Computed values

Compound	Space group	Theory	Result
ScAg6Al6 intermetallic	#71	r²SCAN	formation energy -0.14 eV per atom
Mg4GaGe3 (magnesium gallium germanide)	#25	r²SCAN	reflectance (450 nm) 58 %; reflectance (550 nm) 48 %; reflectance (633 nm) 48 %; reflectance (650 nm) 47 %